Computed values

At the r²SCAN level, NiFeS4 (P21/c) shows a unit cell volume of 170.2 Å³ and a number of formula units Z of 2.
According to DFT-LDA, alpha-titanium (No. 194) has a cell volume (2 atoms) of 32.42 Å³.
According to r²SCAN, TiNb$_3$In (No. 12) has a unit-cell volume (20 atoms) of 369.8 Å³ and a volume per atom of 18.49 Å³.
At the GGA-PBEsol level, Fe$_3$SnGe (No. 166) shows a unit cell volume (hexagonal axes) of 432.4 Å³, a number of atoms in the cell of 30 and a volume per atom of 14.41 Å³.
At the r2SCAN+rVV10 level, Sr$_2$PbSe$_2$S (No. 44) shows a conventional cell volume (12 atoms) of 349.1 Å³.
According to r2SCAN+SOC, ScZrTi2Sb2 (I4mm) has a conventional cell volume (12 atoms) of 248.4 Å³ and a volume per atom of 20.70 Å³.
At the GGA-PBE level, lead metastannate (No. 161) shows a unit cell volume (hexagonal axes) of 438.3 Å³ and a number of formula units Z of 6.
According to GGA-PBEsol, Sc$_2$NbVO$_8$ (No. 38) has a unit cell volume (Z = 2) of 323.8 Å³.
According to GGA-PBEsol, IrCuO$_3$ (No. 12) has a volume of the conventional unit cell of 224.2 Å³ and a number of formula units Z of 4.
At the r²SCAN level, WNi2Rh (I-4m2) shows a unit cell volume of 100.0 Å³, a number of formula units Z of 2 and a volume per atom of 12.50 Å³.
According to r²SCAN, BaPdRuO$_5$ (No. 63) has a unit cell volume of 438.4 Å³, a number of atoms in the cell of 32 and a volume per atom of 13.70 Å³.
According to HSE06+D3, TiZr$_2$S$_5$Se (No. 8) has a volume of the unit cell (Z = 2) of 404.3 Å³.
According to revPBE, SnSiO4 (Cmmm) has a cell volume of 126.4 Å³ and a number of formula units Z of 2.
According to r2SCAN+rVV10, Sr$_4$BiNTe (No. 129) has a volume of the conventional unit cell of 441.8 Å³ and a number of atoms in the cell of 14.
According to GGA-PBEsol, Pb$_7$SnSe$_8$ (No. 225) has a cell volume V of 1793 Å³ and a number of formula units Z of 4.
At the MACE-MPA-0 (machine-learned potential) level, Ca$_8$Pd$_3$Au (No. 89) shows a unit cell volume (12 atoms) of 343.3 Å³.